DFT results

Pb5SSe2Te2 [C2/m] was studied in DFT (r2SCAN), where its cell volume equals 618.2 Å³ and its number of atoms in the cell equals 20.
Within DFT (r2SCAN), Pb4ZnSeTe4 [I4/mmm] is found to have a unit-cell volume of 656.8 Å³ and a number of atoms in the cell of 20.
NiFe2SiO6 [P21/c] was studied in r2SCAN+U, where its conventional cell volume equals 418.4 Å³, its number of atoms in the cell equals 40 and its volume per atom equals 10.46 Å³.
Within DFT (PBEsol), ZrTiTa12W2 [Fm-3] is found to have a unit cell volume of 1144 Å³ and a number of formula units Z of 4.
Within DFT (r2SCAN), beta-LiAl is found to have a volume of the unit cell of 255.2 Å³, a number of formula units Z of 8 and a volume per atom of 15.95 Å³.
Within r2SCANh, BaSnAs2 [I4/mcm] is found to have a unit cell volume of 457.1 Å³ and a number of atoms in the cell of 16.
Within DFT (PBEsol), MnFeNi6 [P4/mmm] is found to have a unit cell volume (8 atoms) of 85.74 Å³.
Within DFT (r2SCAN), YbZnSn [P63mc] is found to have a cell volume V (6 atoms) of 136.5 Å³.
HfRhCuSn [F-43m] was studied in DFT (r2SCAN), where its unit cell volume equals 263.7 Å³ and its number of atoms in the cell equals 16.
C40 VSi2 was studied in DFT (PBEsol), where its cell volume V equals 112.1 Å³, its number of formula units Z equals 3 and its volume per atom equals 12.46 Å³.
Within DFT (r2SCAN), NiCuO6 [R-3] is found to have a cell volume V (hexagonal axes, 24 atoms) of 210.1 Å³.
PtSSe [P3m1] was studied in rev-vdW-DF2, where its volume of the unit cell (Z = 4) equals 231.9 Å³.
RhPd4In5 [P4/mmm] was studied in DFT (r2SCAN), where its volume of the conventional unit cell equals 172.3 Å³, its number of atoms in the cell equals 10 and its volume per atom equals 17.23 Å³.
Within DFT (PBEsol), CaIn2 [P63/mmc] is found to have a cell volume of 155.8 Å³ and a number of atoms in the cell of 6.
Within DFT (r2SCAN), Cd2Pb3S3Se2 [R-3m] is found to have a unit cell volume (hexagonal axes, Z = 3) of 752.1 Å³.
BaSr2NiO4 [Immm] was studied in r2SCAN+U+rVV10, where its unit cell volume equals 249.0 Å³ and its number of atoms in the cell equals 16.